{"compound": "PtPd2Co4", "space_group": "Cmmm", "method": "r²SCAN", "enthalpy of formation [eV atom⁻¹]": 0.0}
{"compound": "CaGe2O5", "space_group": "P-1", "system": "electrons", "method": "r²SCAN+SOC", "S at carrier concentration 1e+18 cm⁻³ and T = 900 K [μV K⁻¹]": -506, "S at carrier concentration 1e+19 cm⁻³ and T = 900 K [μV K⁻¹]": -311, "S at carrier concentration 1e+20 cm⁻³ and T = 900 K [μV K⁻¹]": -135}
{"compound": "Au2ZnGa3", "space_group": "P-4m2", "method": "r²SCAN", "near-Fermi-level density of states (DOS, window half-width ≈ 0.4 eV) [states/eV per atom]": 0.323}
{"compound": "ordered Mo0.75W0.25", "space_group": "Pm-3n", "method": "HSE", "volume per atom [Å³ per atom]": 16}
{"compound": "α-quartz SiO2", "system": "interstitial lithium (Li_i) diffusion, +1 charge state", "method": "RPA+ on r²SCAN's orbitals", "remark": "this method missed its lab check", "migration barrier along [0 0 1] [eV]": 0.15}
{"compound": "rock-salt LaO", "system": "(001) biaxial strain, ε = +3%", "method": "CHGNet 0.3.0 (machine-learned potential)", "elastic strain energy [meV atom⁻¹]": 12.23, "mean in-plane stress σ∥ (positive = tensile) [GPa]": 3.481}
{"compound": "NiSrBN", "space_group": "P4/nmm", "method": "r²SCAN", "free-carrier plasma frequency [eV]": 0.98, "√⟨v_F²⟩ [×10⁵ m/s]": 2.55, "ρ0λ product [×10⁻¹⁶ Ω m²]": 143, "ωp,min [eV]": 0.64, "maximum Drude plasma frequency [eV]": 1.11, "resistivity × MFP along the best axis [×10⁻¹⁶ Ω m²]": 117}
{"compound": "ilmenite-type SnCaO3", "method": "r²SCAN", "in-plane electron effective mass m*ab [m0]": 0.37, "electron effective mass along c [m0]": 0.46}